With r2SCAN meta-GGA, we obtain for a substitutional Mn impurity at the Ru site (Mn_Ru) (next to 4 Al, 1 Pt, 5 Ru and 4 Ti) in Al3Pt2Ru2Ti [P4mm] (1 of 8 replaced) a N(E) within ~0.4 eV of EF of 0.303 states/eV per atom.

With r²SCAN+U, we obtain for Tl2CrPu3O12 [C2/m] a 6s-projected electron count per Tl site in the occupied bands of 1.9, a DOS-weighted average of E − E_VBM over occupied Tl 6s states of -3.11 eV, a 6p-projected electron count per Tl site in the occupied bands of 0.3, a DOS-weighted average of E − E_VBM over occupied Tl 6p states of -3.45 eV, a 3d-projected electron count per Cr site in the occupied bands of 4.0 and a DOS-weighted average of E − E_VBM over occupied Cr 3d states of -2.42 eV.

Calculations on Na2SbF5 [P212121] with r2SCAN meta-GGA yield a wavenumber of the highest-lying longitudinal polar phonon of 533 1/cm.

Calculations on a Ba vacancy (V_Ba) in BaAl2O7B2 [R32] with r²SCAN with HSE06 band edges (remark: further charges may be stable) yield a ZPL of the conduction-band-to-defect transition (initial charge state -1) of 3.95 eV, a Franck–Condon relaxation energy on electron trapping by the -1 charge state of 1.21 eV, a mean phonon energy ħω for electron capture at q = -1 of 99 meV, a classical barrier for nonradiative electron capture in the -1 charge state of 1.55 eV, a PL peak position for radiative electron capture by the -1 charge state of 2.74 eV and a free-to-bound emission linewidth at 300 K (electron capture in charge state -1) of 0.83 eV.